When PbCoOsO6 (P312) is calculated with r²SCAN+U, the energy above hull is 31 meV/atom, the density is 8.01 g/cm³ and the formation energy with spin-orbit coupling is -1.183 eV/atom.

We ran r²SCAN+rVV10 on SrYbI$_4$ (P2/m) and found that its energy above hull is 16 meV/atom, its cohesive energy is 3.49 eV/atom, its density is 5.01 g/cm³ and its formation energy with spin-orbit coupling is -1.790 eV/atom.

When γ-orthorhombic elemental boron is calculated with r2SCAN meta-GGA, the energy above hull is 29 meV/atom, the cohesive energy is 6.16 eV/atom and the density is 2.57 g/cm³. Experiment gives it a density of 2.52 g/cm³ (γ (orthorhombic)). Experiment gives B (β, R-3m) a cohesive energy of 571.1 kJ/mol, or 5.919 eV per atom (atomization enthalpy at 298 K).

We ran r²SCAN+rVV10 on K$_2$LaYS$_4$ (P2/m) and found that its energy above hull is 11 meV/atom, its cohesive energy is 5.03 eV/atom and its density is 3.33 g/cm³.

We ran r²SCAN+rVV10 on C$_7$H$_{20}$Cl$_3$CoN$_4$O$_5$ (Pc) and found that its energy above hull is 350 meV/atom, its cohesive energy is 3.94 eV/atom and its density is 1.93 g/cm³.

When Sr3Mg3Ga2 (Pnma) is calculated with r2SCAN meta-GGA, the energy above hull is 61 meV/atom, the cohesive energy is 2.28 eV/atom and the density is 3.26 g/cm³.

When RbNpF$_6$ (R$\bar{3}$) is calculated with r²SCAN+U, the energy above hull is 0.0 meV/atom and the density is 5.27 g/cm³.

We ran r2SCAN meta-GGA on BaLa$_2$F$_8$ (C2/m) and found that its energy above hull is 39 meV/atom, its cohesive energy is 5.93 eV/atom and its density is 5.35 g/cm³.